Q: What does r²SCAN+rVV10 give for Im3̄m Cr (100) deposited on F4̄3m InSb (100)?
A: The shortest nearest-neighbour distance across the interface is 2.63 Å and the interface dipole is -0.17 eV.

Q: What does r2SCAN meta-GGA give for orthorhombic strontium scandate (SrSc₂O₄) (No. 63)?
A: The r2SCAN phonon thermal conductivity in the a direction at 300 K from Boltzmann transport theory is 11.31 W/(m·K), the κph(300 K) parallel to b from the Peierls–Boltzmann equation at the r²SCAN level is 6.94 W/(m·K), the c-axis lattice thermal conductivity at 300 K from the Boltzmann transport equation with r2SCAN is 7.86 W/(m·K), the phonon mean-free-path at a normalised accumulated thermal conductivity of 0.5 at 300 K (Peierls–Boltzmann equation, r²SCAN) is 32.5 nm, the isotopically pure average lattice thermal conductivity at 300 K (r2SCAN, BTE) is 8.72 W/(m·K) and the four-phonon scattering fraction for heat-carrying modes at 300 K from the Boltzmann transport equation with r2SCAN is 5.8 %.

Task: estimate the r2SCAN meta-GGA result for tetragonal Sc₂ZrIn (No. 123).
Answer: modulus of elasticity in shear 46.3 GPa, modulus of elasticity in tension 115 GPa, Poisson ratio (ν) 0.24, ρ 5.34 g/cm^3, B 74.6 GPa and AU 1.0

Q: What does DFT-LDA give for tetragonal ScZrGe (No. 129)?
A: The volume per atom is 19.7 A^3/atom.

Task: estimate the r2SCAN meta-GGA result for orthorhombic Li₂B₃O₄F₃ (No. 19) (absolute temperature 300 K).
Answer: LTC along the c-axis 1.1 W/(m·K)

Q: What does r²SCAN+rVV10 give for monoclinic K₂Po₅ (No. 12)?
A: The absorptive part ε2 of the interband dielectric function averaged from 800 to 2500 nm is 17.

Q: What does r²SCAN + SOC give for electrons in the conduction band of tetragonal Cs₃TiF₇ (No. 127) (remark: The electrons are so heavy that they may hop rather than move in bands, which the calculation assumes)?
A: The peak τ-scaled power factor σS²/τ at 300 K is 0.82 ×10¹⁰ W/(m K² s), the peak τ-scaled power factor σS²/τ at 600 K is 0.45 ×10¹⁰ W/(m K² s) and the peak τ-scaled power factor σS²/τ at 900 K is 0.30 ×10¹⁰ W/(m K² s).

Q: What does r2SCAN meta-GGA give for tetragonal WMo₆Cr (No. 123)?
A: The magnetic moment at the W site is 0.13 μ_B and the magnetic moment at the Cr site is 1.28 μ_B.

Q: What does r2SCAN meta-GGA give for the Mössbauer hyperfine parameters of 99Ru in orthorhombic CsRuTeO₆ (No. 74)?
A: The isomer shift at Ru nuclei with respect to a metallic Ru absorber is 0.03 mm/s, the e²qQ for Ru is -0.63 mm/s, the Ru-site Vzz is -8.13 ×10²¹ V/m² and the ηQ(Ru) is 0.19.

Q: What does r2SCAN meta-GGA give for orthorhombic TmNiGe₃ (No. 65)?
A: The modulus of elasticity in shear is 63 GPa.

Task: estimate the r²SCAN+rVV10 result for C11H10BF2IN2 (P-1).
Answer: I quadrupolar coupling magnitude 1831 MHz and highest pure quadrupole resonance frequency of iodine 549 MHz

Task: estimate the r²SCAN+U+rVV10 result for triclinic In₂CrF₅ (No. 2).
Answer: volume magnetization μ0M 0.29 T